Calculated properties

tetragonal Al2Mn2PbSn (P4mm, no. 99); DFT-PBE (remark: another spin order may be lower); magnetic moment per formula unit: 3.33 μB
orthorhombic O7SrV3 (Pmmn, no. 59); DFT (r2SCAN); magnetic moment per formula unit: 0.00 μB
tetragonal CoFe14N4Ni (I4/mmm, no. 139); DFT-PBE (remark: another spin order may be lower); magnetic moment per formula unit: 36.54 μB
gupeiite (Fe3Si); OFR2; magnetic moment per formula unit: 4.97 μB